Crystal  Space group  Theory  Remark  Magnetic moment [μB/formula unit]
cubic RhAsTe  P2$_{1}$3  r2SCAN  -  0.00
monoclinic Mn$_{4}$SiB$_{2}$  C2/m  r2SCAN  the magnetic order is undecided  3.91
triclinic K$_{2}$Cu$_{3}$(SeO$_{3}$)$_{4}$  P-1  r2SCAN+U  the magnetic order is undecided  1.00
LaThNiCuSi2  P3m1  r2SCAN  -  0.00
tetragonal LiAgGa$_{2}$Se$_{4}$  I-4  r2SCAN  -  0.00
Ti2ZrMoSe8  P2/m  HSEsol  another spin order may be lower  1.65
KNaGe2O3  R32  r2SCAN  -  0.00
MnCo  P4/mmm  r2SCAN  -  1.03